Computed values

BaSr2Ti2O7 (I4/mmm), (001) surface; r2SCAN; surface ionization energy: 3.94 eV
Mg3Se2Te (Imm2); WC; lowest optical phonon at the zone centre (negative if imaginary): 57.42 cm⁻¹
FeO$_{6}$Ru$_{2}$ (P4$_{2}$/mnm); r2SCAN+U; states at the Fermi level: 0.20 per eV per atom
La5Pb3Ge (P63/mcm); r2SCAN; volume: 32.7 Å³/atom
Cs2U2O7 (C2/m), at 300 K; r2SCAN; lattice thermal conductivity: 1.4 W/(m K); isotopically pure lattice thermal conductivity: 1.4 W/(m K); lattice thermal conductivity in 100 nm grains: 1.3 W/(m K); lattice thermal diffusivity: 0.82 mm²/s; isochoric heat capacity: 1.74 MJ/(m³ K); heat capacity weighted anharmonic linewidth percent of frequency: 4.4
Ba$_{2}$BiInO$_{6}$ (Fm$\bar{3}$m); r2SCAN+SOC (remark: The undoped crystal's own electrons and holes change the coefficient by 10 μV/K or more up to 10¹⁹ per cm³ at 300 K, up to 10²⁰ at 600 K and up to 10²¹ at 900 K, and the second set's often at heavier doping and lower temperature too. Those values, of which some even have their sign reversed, hang on the gap, and on giving electrons and holes the same relaxation time. r2SCAN usually makes a gap too narrow. HSE06 gives these bands a gap of 0.89 eV); undoped carriers of each sign (300 K): 1.7e+18 per cm³; undoped carriers of each sign (600 K): 1.2e+19 per cm³; undoped carriers of each sign (900 K): 3.2e+19 per cm³
Ra2MgF6 (I4/mmm); r2SCAN shifted to the HSE06 gap; refractive index at long wavelengths: 1.56; electronic permittivity: 2.44; refractive index at 589 nm: 1.57; birefringence at long wavelengths: 0.002; birefringence at 589 nm: 0.001; Abbe number: 97
Ga$_{5}$In$_{3}$O$_{20}$Zn$_{8}$ (R3m); r2SCAN; volume: 11.6 Å³/atom
Cu$_{5}$MgZn$_{2}$ (Immm); r2SCAN; permittivity at 633 nm (ε1): -17; permittivity at 633 nm (ε2): 13
Ba$_{2}$La$_{2}$Mn$_{4}$O$_{11}$ (Cmmm), absolute temperature 300 K; r2SCAN+U; median free path (heat carriers): 38 nm; median speed (heat carriers): 3.1 km/s; median lifetime (heat carriers): 11 ps
Ba$_{2}$OS$_{3}$Sn (Immm); PBEsol; elastic Debye temperature: 282.3 K
Sc3IrGa2AlGe2 (Amm2); r2SCAN; interband ε2 (3 eV): 20; interband ε2 (5 eV): 10